First-principles data

formula & symmetry & case & method & work function [eV] \\
\hline
hexagonal Ti5Co (10-10) & P6_3/mmc, No. 194 & film 14.1 angstroms in thickness & DFT (r2SCAN) & 3.8 \\
hexagonal LaIr3B2 (10-11) & P6/mmm, No. 191 & terminated by a half-occupied layer of Ir over B & DFT (r2SCAN) & 3.5 \\